Computed values

According to AM05, InSc2AlN4 (I-4m2) has a cell volume of 176.5 Å³, a number of atoms in the cell of 16 and a volume per atom of 11.03 Å³.